r2SCAN with HSE06 band edges run on Bi2In4S9 in P-3c1, S vacancy, site 12g at 0.03 0.38 0.92, in the growth that favours it most finished: defect formation energy ΔH_D,q (q = +2, E_F = E_V) = -1.34 eV, defect formation energy ΔH_D,q (q = 0, E_F = E_V) = 1.20 eV, defect formation energy ΔH_D,q (q = -1, E_F = E_V) = 3.17 eV, defect formation energy ΔH_D,q (q = -2, E_F = E_V) = 4.36 eV
r2SCAN with HSE06 band edges run on Zn₃Mg₂SeS₄ in I4̄m2, Zn vacancy defect (Vac_{Zn}), 2a site at x = 0, y = 0, z = 0, growth conditions giving the lowest defect formation energy (remark: further charges may be stable) finished: defect formation energy ΔH_D,q (q = +4, E_F = E_V) = 1.32 eV, defect formation energy ΔH_D,q (q = +3, E_F = E_V) = 1.42 eV, defect formation energy ΔH_D,q (q = +2, E_F = E_V) = 1.35 eV, defect formation energy ΔH_D,q (q = 0, E_F = E_V) = 2.90 eV, defect formation energy ΔH_D,q (q = -1, E_F = E_V) = 3.75 eV, defect formation energy ΔH_D,q (q = -2, E_F = E_V) = 5.31 eV
r2SCAN with HSE06 band edges run on Y₂BaSi₂O₇F₂ in P1̄, Si vacancy defect (Vac_{Si}), 2i, frac. coords. 0.27 0.93 0.22, growth conditions minimizing the defect's E_form (remark: further charges may be stable) finished: defect formation energy ΔH_D,q (q = +2, E_F = E_V) = 2.64 eV, defect formation energy ΔH_D,q (q = +1, E_F = E_V) = 3.29 eV, defect formation energy ΔH_D,q (q = 0, E_F = E_V) = 5.03 eV, defect formation energy ΔH_D,q (q = -1, E_F = E_V) = 7.83 eV, defect formation energy ΔH_D,q (q = -2, E_F = E_V) = 10.45 eV, defect formation energy ΔH_D,q (q = -3, E_F = E_V) = 14.00 eV
r2SCAN with HSE06 band edges run on ordered Mg₀.₂₅Zn₀.₇₅Se in I4̄2m, Zn self-interstitial (Znᵢ), in the growth environment that most promotes this defect (remark: further charges may be stable) finished: defect formation energy ΔH_D,q (q = +2, E_F = E_V) = -1.19 eV, defect formation energy ΔH_D,q (q = +1, E_F = E_V) = 0.95 eV, defect formation energy ΔH_D,q (q = 0, E_F = E_V) = 3.21 eV
r2SCAN with HSE06 band edges run on Mg₅BaAs₄ in P3̄m1, O-for-As substitution (O_{As}), 2d site at (1/3, 2/3, 0.39), at the chemical potential limit minimizing the defect formation energy finished: defect formation energy ΔH_D,q (q = +1, E_F = E_V) = 0.65 eV, defect formation energy ΔH_D,q (q = 0, E_F = E_V) = 2.02 eV, defect formation energy ΔH_D,q (q = -1, E_F = E_V) = 3.74 eV
r2SCAN with HSE06 band edges run on sodium hydrogen phosphoramidate in P6₃, Cl-for-O substitution (Cl_{O}), host decomposition products as atomic reservoirs finished: defect formation energy ΔH_D,q (q = +1, E_F = E_V) = -1.21 eV, defect formation energy ΔH_D,q (q = 0, E_F = E_V) = 3.69 eV, defect formation energy ΔH_D,q (q = -1, E_F = E_V) = 7.88 eV
r2SCAN with HSE06 band edges run on Cu₃SbSe₃ in Pnma, N-for-Se substitution (N_{Se}), 4c site at fractional coordinates (0.01, 0.25, 0.36), growth optimized for forming this defect finished: defect formation energy ΔH_D,q (q = 0, E_F = E_V) = 2.98 eV, defect formation energy ΔH_D,q (q = -1, E_F = E_V) = 3.01 eV
r2SCAN with HSE06 band edges run on In3GaN4 in Cm, Dy on In's site, site 2a at 0.24 0 0.91, in equilibrium with the phases into which the crystal would decompose finished: defect formation energy ΔH_D,q (q = 0, E_F = E_V) = 0.67 eV